First-principles data

formula, symmetry, functional, remark, result
Zr4C2SbP, P-6m2, DFT (r2SCAN), "metallic, and in good metals electrons carry most of the heat", electronic thermal conductivity by Wiedemann Franz at 300 K 7.9 W/(m K); bulk over shear modulus 2.11; longitudinal sound speed 6.21 km/s; transverse sound speed 3.35 km/s; mean sound speed 3.74 km/s; Debye temperature 434 K; minimum lattice thermal conductivity 1.1 W/(m K)
Pt1 Sb1 Sr1, P-6m2, r²SCAN+rVV10, "metallic, and in good metals electrons carry most of the heat", electronic thermal conductivity by Wiedemann Franz at 300 K (r2SCAN) 29 W/(m K); bulk over shear modulus 2.43; longitudinal sound speed 3.60 km/s; transverse sound speed 1.85 km/s; mean sound speed 2.08 km/s; Debye temperature 207 K; minimum lattice thermal conductivity 0.46 W/(m K)
La1 P1 Pd1, P63/mmc, DFT (r2SCAN), "metallic, and in good metals electrons carry most of the heat", electronic thermal conductivity by Wiedemann Franz at 300 K 11 W/(m K); bulk over shear modulus 2.27; longitudinal sound speed 4.88 km/s; transverse sound speed 2.57 km/s; mean sound speed 2.87 km/s; Debye temperature 310 K; minimum lattice thermal conductivity 0.73 W/(m K)
C4 Ta1 Zr3, Pm-3m, DFT (r2SCAN), "metallic, and in good metals electrons carry most of the heat", electronic thermal conductivity by Wiedemann Franz at 300 K 36 W/(m K); bulk over shear modulus 1.31; longitudinal sound speed 7.88 km/s; transverse sound speed 4.85 km/s; mean sound speed 5.35 km/s; Debye temperature 687 K; minimum lattice thermal conductivity 1.8 W/(m K)